Simulation summary

## Cu2MgO4 in Fd-3m
r2SCAN+U results
cell volume: 571.2 Å³
number of formula units Z: 8

## LuFe2Co3 in P6/mmm
PBE results
cell volume: 83.04 Å³
number of formula units Z: 1

## Cd2Sn7 in P-43m
r2SCAN+rVV10 results
cell volume (9 atoms): 292.9 Å³

## Tl4Cr8O23(O2) in Cm
r2SCAN+U results
cell volume (Z = 2): 1165 Å³

## CuZr4S8 in F-43m, No. 216
r²SCAN results
cell volume: 1132 Å³
number of formula units Z: 4
volume per atom: 21.76 Å³

## Ni3GaGe3 in R-3, No. 148
r²SCAN results
cell volume (hexagonal axes, 42 atoms): 606.1 Å³

## eta carbide (Fe2C)
r²SCAN results
cell volume: 56.76 Å³
number of atoms in the cell: 6

## Fe8Si3O16 in Pm, No. 6
r2SCAN+U results
cell volume: 278.4 Å³
number of formula units Z: 1

## AlBPSb in R3m
PBE+D3(BJ) results
cell volume (hexagonal axes): 230.5 Å³
number of atoms in the cell: 12

## LuSe2S in Cmcm, No. 63
r2SCAN+rVV10 results
cell volume: 336.8 Å³
number of formula units Z: 4

## KSiBO4 in C2, No. 5
HSE06 results
cell volume (Z = 4): 338.2 Å³

## ZnNiO2 in R-3m, No. 166
PBE results
cell volume (hexagonal axes, 12 atoms): 116.8 Å³
volume per atom: 9.732 Å³

## P4S5 in P21
r2SCAN+D3(BJ)-ATM results
cell volume (Z = 2): 433.4 Å³

## BiTaO4 (bismuth orthotantalate) in I4_1/a, No. 88
r²SCAN results
cell volume: 320.9 Å³
number of formula units Z: 4
volume per atom: 13.37 Å³

## ScAlN2O8 in C2, No. 5
PBE results
cell volume: 265.6 Å³
number of formula units Z: 2

## Ti2Mn2Ir2AlGe in P-4m2, No. 115
HSE06 results
cell volume (Z = 1): 106.5 Å³

## Y2MgS4 in I-4m2, No. 119
r2SCAN+rVV10 results
cell volume: 311.5 Å³
number of atoms in the cell: 14
volume per atom: 22.25 Å³

## Zn2Ge2PAs3 in C2
r²SCAN results
cell volume: 349.3 Å³
number of atoms in the cell: 16

## high-temperature barium metagermanate
rigid-ion Morse (force field) results
cell volume (20 atoms): 352.4 Å³

## Cr5Cu in P2/m
PBEsol results
cell volume (Z = 1): 67.35 Å³
volume per atom: 11.22 Å³

## Ba2PtSn6 in P-3m1
r2SCAN+rVV10 results
cell volume: 254.9 Å³
number of formula units Z: 1

## BaCaCu2Ga2 in P-3m1, No. 164
optB88-vdW results
cell volume: 139.5 Å³
number of formula units Z: 1
volume per atom: 23.25 Å³

## Si5GeP8 in R-3m, No. 166
PBEsol results
cell volume (hexagonal axes, 42 atoms): 722.4 Å³
volume per atom: 17.20 Å³

## WAu5Pd2 in Fmmm, No. 69
MACE-MPA-0 (machine-learned potential) results
cell volume: 548.9 Å³
number of atoms in the cell: 32

## CaIn in Pm-3m
rSCAN results
cell volume: 56.86 Å³
number of atoms in the cell: 2

## Y3BiO7 in Pnma, No. 62
r²SCAN results
cell volume: 608.1 Å³
number of formula units Z: 4

## hexagonal Ta5Si3 in P63/mcm
PET-OMat-S (machine-learned potential) results
cell volume: 258.1 Å³
number of atoms in the cell: 16

## SiO2 (silicon(IV) oxide) in I4_1/amd, No. 141
optB88-vdW results
cell volume: 105.4 Å³
number of formula units Z: 4
volume per atom: 8.784 Å³

## GaScAl2N4 in R-3m, No. 166
PBEsol results
cell volume (hexagonal axes): 223.5 Å³
number of formula units Z: 3
volume per atom: 9.313 Å³

## B2AsSb in P-4m2, No. 115
PBEsol results
cell volume: 62.75 Å³
number of atoms in the cell: 4

## Cs2CuCl4 in Pnma
revPBE results
cell volume: 1100 Å³
number of formula units Z: 4

## FeIr2NiC2 in P-62m, No. 189
PBE results
cell volume: 190.3 Å³
number of formula units Z: 3